r²SCAN+rVV10 run on Pd3Te8 (R-3) finished: resistivity times mean free path along worst axis = 21.5 ×10⁻¹⁶ Ω m²
HSE run on a-La2O3, Rh dopant on a La site (Rh_{La}) (remark: this method missed its lab check; a learned potential made the glass) finished: standard deviation over sites of the vertical level above valence band (charge +1 to 0) = 0.35 eV, standard deviation over sites of the vertical level above valence band (charge 0 to +1) = 0.26 eV, standard deviation over sites of the vertical level above valence band (charge 0 to -1) = 0.41 eV, standard deviation over sites of the vertical level above valence band (charge -1 to 0) = 0.20 eV, standard deviation over sites of the vertical level above valence band (charge -1 to -2) = 0.29 eV, standard deviation over sites of the vertical level above valence band (charge -2 to -1) = 0.24 eV
r²SCAN run on Hf2NbFe (P4/mmm) finished: nearest neighbours (Hf–Fe) = 2.72 Å, nearest neighbours (Hf–Nb) = 3.02 Å
HSE run on YbF2 (P42/mnm) finished: calculated least direct gap = 1.41 eV
r²SCAN run on Sc3WN5 (R-3) finished: bulk modulus = 122 GPa
HSE run on La7Cu6RhO21 (P-1) finished: calculated band gap with spin-orbit coupling = 0.92 eV
r²SCAN+rVV10 run on Rb3MgPa3S8 (R-3m) finished: magnetisation = 0.11 T, spin polarisation at Fermi level = 100 %
r²SCAN run on SrZrSi2O7 (C2), T/K = 300 finished: cubic forces at classical thermal displacements percent of harmonic = 13, four phonon percent of heat carrying phonons scattering = 14, tunnelling percent of conductivity = 8
r²SCAN run on La5Pt3 (P63/mcm) finished: resistivity times mean free path along worst axis = 27.8 ×10⁻¹⁶ Ω m²
r²SCAN run on ScHfCo2Al4 (Amm2) finished: quadrupole coupling size (Hf) = 2084 MHz, highest NQR line (Hf) = 430 MHz
HSE run on V5Pt (C2/m) finished: density of states within about 0.2 eV of the Fermi level = 0.468 states/eV per atom, shear modulus (Hill average) = 82.28 GPa, Young's modulus (Hill average) = 221.2 GPa, Poisson's ratio (Hill average) = 0.344, longitudinal speed of sound in a polycrystal = 6.067 km/s, transverse speed of sound in a polycrystal = 2.958 km/s
HSE run on TaSn2 (P6422), (0001) surface, 12.3 Å film finished: work function = 4.29 eV
r²SCAN+rVV10 run on P4/nmm LaOF(101) on Fm-3m Mg2Sn(111) finished: work of separation = 0.89 J/m², shortest distance across = 1.97 Å, interface dipole = -0.97 eV
r²SCAN run on NaZnP (P63/mmc) finished: volume = 19.8 Å³/atom
optB88-vdW run on NbMoWSe6 (Cm) (remark: doubtful: it includes the strain energy of another functional's geometry) finished: formation energy = -0.68 eV/atom
r²SCAN run on Zr3AuAl3 (Cmcm) finished: mean Bader basin volume (Zr) = 17.4 Å³, mean Bader basin volume (Au) = 30.1 Å³, mean Bader basin volume (Al) = 17.5 Å³
r²SCAN run on La5CuBi3 (P63/mcm) finished: density = 8.07 g/cm³, cohesive energy = 4.27 eV/atom, states at Fermi level = 0.77 per eV per atom
r²SCAN+rVV10 with dielectric-dependent hybrid r²SCAN band edges run on tetragonal CuGaSe2(110)/cubic Si(110) finished: valence offset (film less substrate) = -0.31 eV
r²SCAN run on EuPdPt (Imma) finished: field gradient Vzz (Eu) = 1.02 ×10²¹ V/m², field gradient's asymmetry (Eu) = 0.76, quadrupole coupling size (Eu) = 22.3 MHz, highest NQR line (Eu) = 6.13 MHz, field gradient Vzz (Pd) = -12.0 ×10²¹ V/m², field gradient's asymmetry (Pd) = 0.07
r²SCAN+rVV10 run on 3R-WSe2 finished: field gradient Vzz (W) = -17.2 ×10²¹ V/m², field gradient's asymmetry (W) = 0.00
r²SCAN run on Ti5Sb3P (P63/mcm) finished: bulk modulus = 122 GPa
r²SCAN run on Y8Ni2Pd (C2/m) finished: states at the Fermi level per eV per atom of its element (Y 4d) = 0.98, states at the Fermi level per eV per atom of its element (Ni 3d) = 0.43, states at the Fermi level per eV per atom of its element (Pd 4d) = 0.29
r²SCAN+rVV10 run on La8GeSb3Te4 (R-3m) finished: resistivity times mean free path along worst axis = 26.7 ×10⁻¹⁶ Ω m²
r²SCAN run on LaYIr2P2O2 (P4mm) finished: absorption of a small sphere in water (400 to 700 nm) = 11 μm²/μm³, absorption of a small sphere in water (700 to 1350 nm) = 7.6 μm²/μm³